Calculated properties

Q: What does DFT-r2SCAN give for monoclinic LaScGe2O7 in #14 (temperature: 300)?
A: The lattice thermal conductivity along c at 300 K by the Boltzmann equation in r2SCAN is 3.55 W/(m K).

Q: What does DFT-PBEsol give for orthorhombic Mg3MnO4 in #47?
A: The volume is 10 Å³ per atom.